Calculated properties

cubic As3In4P in P-43m, no. 215; DFT (r2SCAN); total magnetic moment 0.00 μB/formula unit
rhombohedral La6O12U in R-3, no. 148; DFT (r2SCAN); total magnetic moment 0.00 μB/formula unit
Ni2GeO4 in Fd-3m; TASK (remark: other calculations of this phase find no net moment); total magnetic moment 4.00 μB/formula unit
HfCoCu4 in F-43m; DFT (PBEsol); total magnetic moment 0.46 μB/formula unit
ZrTaFeAl3 in R3m; WC (remark: another spin order may be lower); total magnetic moment 1.94 μB/formula unit
orthorhombic Ga2MnO8Sb in Cmmm, no. 65; r2SCAN+U; total magnetic moment 2.00 μB/formula unit
cubic CoGaNbRh in F-43m, no. 216; hybrid DFT (HSE06); total magnetic moment 2.0 μB/formula unit
orthorhombic Al4FeZr in Pmma, no. 51; DFT (r2SCAN); total magnetic moment 0.00 μB/formula unit
orthorhombic phosphorus(III) fluoride (PF3) in P2_12_12_1, no. 19; r2SCAN+rVV10; total magnetic moment 0.00 μB/formula unit
tetragonal Co4GeMn3 in I4/mmm, no. 139; DFT (r2SCAN); total magnetic moment 13.02 μB/formula unit
triclinic Cr2Ge2K2O7 in P1, no. 1; PBE+U; total magnetic moment 0.00 μB/formula unit
cubic N8Ti7Y in Fm-3m, no. 225; DFT (r2SCAN); total magnetic moment 0.00 μB/formula unit
tetragonal InMn2SbTe in I4mm, no. 107; DFT (r2SCAN); total magnetic moment 0.00 μB/formula unit
tetragonal Ge5SbTe4 in I4/mmm, no. 139; r2SCAN+rVV10; total magnetic moment 0.00 μB/formula unit
cubic BiNi2 in Fd-3m, no. 227; DFT (r2SCAN) (remark: another spin order may be lower); total magnetic moment 0.82 μB/formula unit
trigonal AgAl3Co2 in P3m1, no. 156; DFT (PBEsol) (remark: another spin order may be lower); total magnetic moment 3.13 μB/formula unit